monoclinic Ba₆RhAs₂Cl₃ [C2/m, No. 12] / r2SCAN+rVV10 / Ba 5p orbital occupancy per atom 6.0 / centroid of the occupied Ba 5p PDOS (E_VBM = 0) -12.86 eV / Rh 4d orbital occupancy per atom 9.1 / centroid of the occupied Rh 4d PDOS (E_VBM = 0) -0.61 eV / As 4s orbital occupancy per atom 1.8 / centroid of the occupied As 4s PDOS (E_VBM = 0) -8.31 eV
monoclinic La₃PtSi₃ [C2/m, No. 12] / r2SCAN / La 5d orbital occupancy per atom 2.2 / occupied La 5d band centre relative to EF -2.22 eV / La 4f orbital occupancy per atom 0.2 / occupied La 4f band centre relative to EF -1.80 eV / Pt 5d orbital occupancy per atom 8.9 / occupied Pt 5d band centre relative to EF -3.69 eV
tetragonal Zr₅B₂Te [I4/mcm, No. 140] / r2SCAN / Zr 4d orbital occupancy per atom 3.2 / occupied Zr 4d band centre relative to EF -1.61 eV / B 2p orbital occupancy per atom 2.5 / occupied B 2p band centre relative to EF -2.31 eV / Te 5s orbital occupancy per atom 1.5 / occupied Te 5s band centre relative to EF -13.01 eV
tetragonal Ru₂ZrGa [P4/mmm, No. 123] / r2SCAN / Ru 4d orbital occupancy per atom 7.4 / occupied Ru 4d band centre relative to EF -2.14 eV / Zr 4d orbital occupancy per atom 2.9 / occupied Zr 4d band centre relative to EF -2.86 eV / Ga 4s orbital occupancy per atom 1.0 / occupied Ga 4s band centre relative to EF -7.21 eV